DFT results

| Crystal | Symmetry | Functional | Result |
|---|---|---|---|
| PbO | Fmm2 | r²SCAN+rVV10 | valence band DOS mass 1.6 mₑ; valence-band effective DOS at 300 K 5.3e+19 per cm³; valence-band separation Ev1 − Ev2 1.01 eV |
| AuO2Cl | C2/c, No. 15 | r²SCAN+rVV10 | valence band DOS mass 0.79 mₑ; valence-band effective DOS at 300 K 1.8e+19 per cm³; valence-band separation Ev1 − Ev2 0.30 eV |
| ordered Sn0.5Ge0.5S | Pmc21, No. 26 | r²SCAN+rVV10 | valence band DOS mass 0.59 mₑ; valence-band effective DOS at 300 K 1.1e+19 per cm³; valence-band separation Ev1 − Ev2 0.25 eV |
| silver antimony disulfide | Pnma, No. 62 | DFT-r2SCAN | valence band DOS mass 4.5 mₑ; valence-band effective DOS at 300 K 2.4e+20 per cm³; valence-band separation Ev1 − Ev2 0.00 eV |
| MoTe3 | P21/c, No. 14 | r²SCAN+rVV10 | valence band DOS mass 5.0 mₑ; valence-band effective DOS at 300 K 2.8e+20 per cm³; separation of the two highest valence bands in the VBM spin channel 0.00 eV |